Computed values

Within DFT (r2SCAN), Ba1 La1 Mg4 Pt2 (space group No. 38) is found to have an intensity reflection coefficient at 450 nm of 51 %, an intensity reflection coefficient at 550 nm of 57 %, an intensity reflection coefficient at 633 nm of 58 % and an intensity reflection coefficient at 650 nm of 57 %.

Within DFT (r2SCAN), Bi2 Ga2 In7 (space group No. 12) is found to have an intensity reflection coefficient at 450 nm of 84 %, an intensity reflection coefficient at 550 nm of 84 %, an intensity reflection coefficient at 633 nm of 84 % and an intensity reflection coefficient at 650 nm of 84 %.

MAX-phase Ta2GaC was studied in DFT (r2SCAN), where its intensity reflection coefficient at 450 nm equals 47 %, its intensity reflection coefficient at 550 nm equals 45 %, its intensity reflection coefficient at 633 nm equals 48 % and its intensity reflection coefficient at 650 nm equals 49 %.

Zr3TiAu4 (space group P4mm) was studied in DFT (r2SCAN), where its intensity reflection coefficient at 450 nm equals 54 %, its intensity reflection coefficient at 550 nm equals 54 %, its intensity reflection coefficient at 633 nm equals 56 % and its intensity reflection coefficient at 650 nm equals 55 %.

Cu1 La2 Pd3 Zn4 (space group No. 115) was studied in DFT (r2SCAN), where its intensity reflection coefficient at 450 nm equals 49 %, its intensity reflection coefficient at 550 nm equals 60 %, its intensity reflection coefficient at 633 nm equals 62 % and its intensity reflection coefficient at 650 nm equals 63 %.

Au1 Pt1 Y1 Zn1 (space group No. 160) was studied in DFT (r2SCAN), where its intensity reflection coefficient at 450 nm equals 48 %, its intensity reflection coefficient at 550 nm equals 56 %, its intensity reflection coefficient at 633 nm equals 68 % and its intensity reflection coefficient at 650 nm equals 68 %.

Within DFT (r2SCAN), Co1 Er1 Ga5 (space group No. 123) is found to have an intensity reflection coefficient at 450 nm of 62 %, an intensity reflection coefficient at 550 nm of 53 %, an intensity reflection coefficient at 633 nm of 51 % and an intensity reflection coefficient at 650 nm of 52 %.

NpH2 (space group Fm-3m) was studied in DFT (r2SCAN), where its intensity reflection coefficient at 450 nm equals 35 %, its intensity reflection coefficient at 550 nm equals 38 %, its intensity reflection coefficient at 633 nm equals 38 % and its intensity reflection coefficient at 650 nm equals 36 %.

Au1 Pd5 Sc6 (space group No. 65) was studied in DFT (r2SCAN), where its intensity reflection coefficient at 450 nm equals 21 %, its intensity reflection coefficient at 550 nm equals 40 %, its intensity reflection coefficient at 633 nm equals 59 % and its intensity reflection coefficient at 650 nm equals 62 %.

Within DFT (r2SCAN), TiFeZn4 (space group F-43m) is found to have an intensity reflection coefficient at 450 nm of 45 %, an intensity reflection coefficient at 550 nm of 59 %, an intensity reflection coefficient at 633 nm of 66 % and an intensity reflection coefficient at 650 nm of 67 %.

Al4 La2 Pd3 Sc1 (space group No. 115) was studied in DFT (r2SCAN), where its intensity reflection coefficient at 450 nm equals 51 %, its intensity reflection coefficient at 550 nm equals 54 %, its intensity reflection coefficient at 633 nm equals 60 % and its intensity reflection coefficient at 650 nm equals 61 %.

Zr5Fe4Zn (space group P4/mmm) was studied in DFT (r2SCAN), where its intensity reflection coefficient at 450 nm equals 53 %, its intensity reflection coefficient at 550 nm equals 52 %, its intensity reflection coefficient at 633 nm equals 53 % and its intensity reflection coefficient at 650 nm equals 54 %.